{"compound": "La2CuTe4", "space_group": "P21", "method": "r2SCAN+rVV10", "unit cell volume (Z = 2) [Å³]": 422.8}
{"compound": "Cs2TaBr4I2", "space_group": "I4/mmm", "method": "PBEsol", "remark": "doubtful: two programs disagree under PBEsol", "unit cell volume (18 atoms) [Å³]": 651.4, "volume per atom [Å³]": 36.19}
{"compound": "In2Se2BrI", "space_group": "Cm", "method": "r2SCAN+D3(BJ)", "conventional cell volume [Å³]": 396.8, "number of formula units Z": 2, "volume per atom [Å³]": 33.07}
{"compound": "ZrS2", "space_group": "Fd-3m", "method": "PBEsol", "volume of the unit cell [Å³]": 1092, "number of atoms in the cell": 48, "volume per atom [Å³]": 22.74}
{"compound": "LiHo3Se4", "space_group": "I4/mmm", "method": "r2SCAN", "volume of the conventional unit cell (Z = 2) [Å³]": 364.6}
{"compound": "Ag2Nb2MoO8F2", "space_group": "Aem2", "method": "r2SCAN+rVV10", "volume of the conventional unit cell [Å³]": 734.4, "number of atoms in the cell": 60}
{"compound": "zircon-type ScPO4", "space_group": "I41/amd", "method": "optB88-vdW", "cell volume V [Å³]": 254.4, "number of formula units Z": 4, "volume per atom [Å³]": 10.60}
{"compound": "MoWFe8", "space_group": "Cmmm", "method": "PET-OMat-S (machine-learned potential)", "unit cell volume [Å³]": 247.0, "number of formula units Z": 2, "volume per atom [Å³]": 12.35}
{"compound": "InAl3N3P", "space_group": "Pm", "method": "PBEsol", "unit cell volume (Z = 1) [Å³]": 109.6}
{"compound": "ScTiCo2", "space_group": "I4/mmm", "method": "PBEsol", "volume of the unit cell (8 atoms) [Å³]": 108.9, "volume per atom [Å³]": 13.61}
{"compound": "CaMgZr2N4", "space_group": "R3m", "method": "r2SCAN", "volume of the conventional unit cell (hexagonal axes) [Å³]": 313.4, "number of atoms in the cell": 24}
{"compound": "In2WO6", "space_group": "P212121", "method": "HSE06", "conventional cell volume (72 atoms) [Å³]": 882.7, "volume per atom [Å³]": 12.26}
{"compound": "Cs2MgGeCl6", "space_group": "Fm-3m", "method": "vdW-DF3-opt2", "volume of the unit cell (Z = 4) [Å³]": 1097}
{"compound": "Ba5Pu2O12", "space_group": "P-1", "method": "r2SCAN", "unit cell volume (19 atoms) [Å³]": 363.8}
{"compound": "ordered Ta0.5Nb0.5C", "space_group": "Fd-3m", "method": "PBEsol", "volume of the unit cell [Å³]": 702.1, "number of atoms in the cell": 64}
{"compound": "Sn3Se2Te", "space_group": "P-3m1", "method": "PET-OMAD-S (machine-learned potential)", "unit-cell volume (Z = 1) [Å³]": 166.8}
{"compound": "Rh2CoNiTi3Al", "space_group": "Amm2", "method": "PET-OMat-S (machine-learned potential)", "volume of the unit cell (Z = 2) [Å³]": 223.7}
{"compound": "YCuSn", "space_group": "P63mc", "method": "r2SCAN", "unit cell volume [Å³]": 129.0, "number of atoms in the cell": 6}
{"compound": "SrAlGeH", "space_group": "P3m1", "method": "PBEsol", "unit cell volume [Å³]": 74.89, "number of atoms in the cell": 4, "volume per atom [Å³]": 18.72}
{"compound": "hcp Mg", "space_group": "P63/mmc", "method": "PBE+D3", "unit cell volume [Å³]": 44.06, "number of atoms in the cell": 2}
{"compound": "Hf4TiMo", "space_group": "Amm2", "method": "PBEsol", "conventional cell volume [Å³]": 235.8, "number of formula units Z": 2, "volume per atom [Å³]": 19.65}
{"compound": "ordered Ga0.5Al0.5N", "space_group": "P3m1", "method": "MACE-MPA-0 (machine-learned potential)", "volume of the unit cell (4 atoms) [Å³]": 44.81}
{"compound": "PtAgSn6", "space_group": "R-3", "method": "PET-OMAD-S (machine-learned potential)", "conventional cell volume (hexagonal axes) [Å³]": 587.1, "number of atoms in the cell": 24}
{"compound": "Sc4TeS5", "space_group": "C2/m", "method": "r2SCAN", "unit cell volume [Å³]": 909.6, "number of atoms in the cell": 40}